* C16H4Cl4N4 (space group P-1), 0.5 GPa: r2SCAN calculated smallest direct gap 1.787 eV
* Ta3Mo5 (space group Immm): r2SCAN elastic constant (C44) 146 GPa, elastic constant (C55) 97.4 GPa, elastic constant (C66) 83.9 GPa
* MnFePtCo (space group Imm2), [100] axis strained uniaxially by -3.6%: LDA density of states within about 0.4 eV of the Fermi level 1.435 states/eV per atom, largest spin moment on one atom 2.110 μB
* LaCdAsO (space group P4/nmm): r2SCAN electrons per atom (filled shells, La 5d) 1.3, band centre from the valence band top (filled shells, La 5d) -3.91 eV, electrons per atom (filled shells, La 4f) 0.2, band centre from the valence band top (filled shells, La 4f) -3.01 eV, electrons per atom (filled shells, Cd 4d) 10, band centre from the valence band top (filled shells, Cd 4d) -9.09 eV
* MnZr6I12 (space group R-3): r²SCAN+rVV10 mean Bader basin volume (Mn) 22.5 Å³, mean Bader basin volume (Zr) 16.0 Å³, mean Bader basin volume (I) 43.5 Å³
* ordered Ba0.2Sr0.1Ca0.7 (space group Cmmm): r2SCAN nearest neighbours (Ca–Ca) 3.74 Å, nearest neighbours (Ba–Ba) 3.93 Å, nearest neighbours (Sr–Sr) 3.93 Å
* rhombohedral LaAlO3, aluminum-site vacancy complexed with a hydrogen interstitial (V_Al–H_i): r2SCAN (remark: the host may rearrange around v_Al–H_i(+1); a level of v_Al–H_i may be missing) binding energy (positive if they attract) (v_Al(0) + H_i(+1) → v_Al–H_i(+1)) 1.90 eV
* CrP2O7 (space group P21): r²SCAN+U site moments (Cr) 1.76 μB
* CsAg(SeO4)2 (space group C2/m): HSE06 calculated least direct gap 2.18 eV, calculated band gap with spin-orbit coupling 2.06 eV
* La4Ti3O12 (space group R-3), (0001) facet: r2SCAN surface energy 0.92 J/m2
* MgV2O4 (space group I41/a): r²SCAN+U mean phonon frequency (Mg) 349 cm-1, mean phonon frequency (V) 292 cm-1, mean phonon frequency (O) 464 cm-1
* GeF2 (space group P212121): r²SCAN+rVV10 isochoric specific heat at 298 K 0.601 J/(g K)
* NiSn(PO4)2 (space group P21/m), at a temperature of 300 K: r²SCAN+U median free path (heat carriers) 59 nm, median speed (heat carriers) 3.1 km/s, median lifetime (heat carriers) 18 ps
* SrRh2Ge2 (space group I4/mmm): r2SCAN percent change of axes for 1 percent of volume (a) 0.18, percent change of axes for 1 percent of volume (c) 0.64
* alpha-Sr2VO4 (space group I4/mmm): r2SCAN site moments (V) 0.79 μB
* Cu4NiS4 (space group I-42m): HSE06 calculated band gap 0.00 eV